[PET-OMat-S (machine-learned potential)] TiGeSi (space group C2/c): V/N = 15 Å3/atom
[DFT-r2SCAN] Gd3InO6 (space group R-3): a-axis thermal pressure coefficient at 300 K = 2.9 MPa/K, temperature derivative of thermal pressure in the b direction at 300 K = 2.9 MPa/K, thermal pressure slope ∂P_th/∂T along c at 300 K = 2.5 MPa/K
[r2SCAN+rVV10] RbNpSeS (space group R3m): first-neighbor distance r(Np–S) = 2.85 Å, first-neighbor distance r(Np–Se) = 2.95 Å, first-neighbor distance r(Rb–S) = 3.35 Å
[DD-RSH-CAM] Mg2HgZnSe4 (space group I-42m), Mg on Zn's site (remark: further charges may be stable): ε(+2/0) − E_v = 0.26 eV, E_c − ε(+2/0) = 2.50 eV
[DFT-r2SCAN] MgAuZn (space group P6_3/mmc): maximum ρλ over the transport axes = 12.5 ×10⁻¹⁶ Ω m²
[r2SCAN+SOC] Ti4InN2S (space group P-6m2), (11-20) biaxial strain, ε_∥ = +2.4%, ε_⊥ = 0: electronic DOS in a window of about ±0.2 eV centered on the Fermi energy = 0.565 states/eV per atom
[DFT-r2SCAN] Nb6CoSn2 (space group P-62m): formation energy per atom = -0.1 eV/atom
[r2SCAN+rVV10 with HSE06 band edges] InGa2Sb3 (space group Cc), interstitial H, in the growth that favours it most: E_form (E_F at midgap) = 1.91 eV
[DFT-r2SCAN] CrAu4 (space group I4/m), (101) surface, outermost layer Au, subsurface Au and Cr: surface energy σ = 1.3 J m⁻²
[PET-OMat-S (machine-learned potential)] Cu3Sn2Pb (space group R32): minimum optical phonon frequency ω_min at the Γ point (imaginary modes negative) = 59.72 cm⁻¹
[DFT-r2SCAN] Ba2Al3Si (space group P-6m2), on the lattice of Ba2Ga3Si: electronic DOS in a window of about ±0.2 eV centered on the Fermi energy = 0.625 states/eV per atom, ħω_p (directional average) = 3.180 eV, ω_p (basal plane) = 3.800 eV, Drude plasma frequency for light polarized along c = 1.206 eV, directionally averaged resistivity–mean free path product = 21.85 10⁻¹⁶ Ω m², basal-plane ρλ = 15.49 10⁻¹⁶ Ω m²
[r2SCAN+SOC] GaAl3P4 (space group P-43m): intrinsic carrier concentration n_i at T = 900 K = 1e+15 cm^-3
[DFT-PBEsol] Zr2PdAu (space group P4/mmm): cell parameter a = 4.276 Å, length of lattice vector c = 3.998 Å, density ρ = 11.04 g cm⁻³, nearest-neighbor distance averaged over all atoms = 2.927 Å
[r2SCAN with HSE06 band edges] Hf5Si3/Si(110), with segregated Se (remark: this method failed its lab check): n-type Schottky barrier = 0.70 eV, p-type Schottky barrier = 0.42 eV
[DFT-PBEsol] Cd5STe4 (space group R3m): minimum optical phonon frequency ω_min at the Γ point (imaginary modes negative) = 20.89 cm⁻¹
[DFT-HSE06] rock-salt TiN (space group Fm-3m), -1.2% biaxial strain in the (111) plane: electronic DOS in a window of about ±0.2 eV centered on the Fermi energy = 0.315 states/eV per atom, average electron speed at the Fermi level = 9.326 10⁵ m/s, energy relative to the unstrained structure = 5.506 meV atom⁻¹, mean in-plane stress (negative in compression) = -7.954 GPa
[DFT-r2SCAN] PtPd6Cu (space group P4/mmm), Ag substitutional on Cu, on 1 of 4 sublattice sites: cell parameter a = 3.888 Å, length of lattice vector c = 7.793 Å, mean dopant–neighbour distance over the 12 closest atoms = 2.772 Å, relative change in volume per atom = 1.127 %
[r2SCAN+rVV10 with HSE06 band edges] TiO2(112) (I4_1/amd) covered by tetragonal NbAs(001) (remark: this method failed a lab check: a barrier's change between two metals on one substrate): p-type Schottky barrier = 3.41 eV
[r2SCAN+rVV10] Ag3At2Cl (space group Imm2): formation energy relative to the convex hull = 54 meV atom⁻¹, density ρ = 7.51 g cm⁻³, DFT+SOC formation energy = -0.211 eV/atom
[HISS+SOC] La2GaGe (space group Fm-3m): minimum optical phonon frequency ω_min at the Γ point (imaginary modes negative) = 111.3 cm⁻¹
[r2SCAN+rVV10] Y6C2O (space group C2/m): average net Bader charge per Y atom = 1.17 e, average net Bader charge per C atom = -2.43 e, average net Bader charge per O atom = -1.58 e
[DFT-r2SCAN] YCoAl2 (space group Cmmm): maximum spin moment within an atomic sphere = 1.15 μB
[DFT-r2SCAN] La2IrSn (space group Cmcm): first-neighbor distance r(Ir–Sn) = 2.82 Å, first-neighbor distance r(La–Ir) = 2.86 Å
[DFT-r2SCAN] Ca2PdZn3Al4 (space group P-4m2): Ca 3d PDOS at E_F (states/eV/Ca atom) = 0.43, Pd 4d PDOS at E_F (states/eV/Pd atom) = 0.25, Zn 3d PDOS at E_F (states/eV/Zn atom) = 0.013, Al 3p PDOS at E_F (states/eV/Al atom) = 0.49
[DFT-r2SCAN] SrNiPdP2 (space group I-4m2): wavelength at the reflectance minimum = 520 nm, reflectance at the dip = 38 %
[DFT-r2SCAN] SrPt12B6 (space group R-3m): plasma frequency = 3.08 eV, r.m.s. Fermi speed = 4.23 ×10⁵ m/s, product of electrical resistivity ρ and carrier mean free path λ = 24.2 ×10⁻¹⁶ Ω m², smallest intraband plasma frequency = 2.89 eV, plasma frequency along the direction where it is highest = 3.16 eV, resistivity scaling figure of merit ρλ for the best axis = 23.0 ×10⁻¹⁶ Ω m²
[SevenNet-l3i5 (machine-learned potential)] BaV4O6 (space group P4/mmm): elastic stiffness c44 = 65.14 GPa, polycrystalline Poisson's ratio ν (Hill average) = 0.191, longitudinal wave speed c_L in a polycrystal = 6.277 km s⁻¹, polycrystalline transverse sound velocity = 3.879 km s⁻¹, elastic Debye temperature θ_D = 552.7 K
[r2SCAN shifted to the HSE06 gap] BaTiNiAs2 (space group I-4m2): long-wavelength limit of the optical refractive index n_∞ = 4.74, electronic dielectric constant = 22.5, refractive index at 589 nm = 3.60, static electronic birefringence = 0.317, birefringence at 589 nm = 0.095, direct absorption edge (α = 1 μm⁻¹) = 0.42 eV
[DFT-HSE06] KAsO2 (space group Pbcm): computed VBM–CBM gap = 5.1 eV
[r2SCAN+rVV10] non-crystalline Se72Ge20In8 (remark: a learned potential made the glass; this method failed its lab check; its conductivities tend to be low): AF thermal conductivity at 300 K = 0.143 W/m·K, thermal diffusivity a (T = 300 K) = 0.110 mm²/s
[r2SCAN+rVV10] Eu2(C4O4)2(C2O4)·4H2O (space group P21/c): Eu magnetic moment = 6.10 μB
[Boltzmann equation in r2SCAN] MgO (space group Fm-3m), temperature: 400, grain: 20: BTE-calculated mean phonon thermal conductivity κ_ph at 400 K using the r²SCAN functional = 41.32 W/m·K, worst-direction phonon thermal conductivity k_ph at 400 K (Boltzmann transport, r2SCAN) = 41.32 W/m·K, ratio of κ_L in the most conductive direction to that in the least conductive at 400 K (Boltzmann transport, r²SCAN) = 1.00, average phonon linewidth-to-frequency ratio at 400 K from the Boltzmann transport equation with r2SCAN = 1.11 %, relative coherence contribution to the lattice thermal conductivity at 400 K (BTE, r2SCAN) = 0.68 %, orientationally averaged lattice thermal conductivity κ_lat for 20 nm grains at 400 K from the Boltzmann transport equation with r2SCAN = 17.39 W/m·K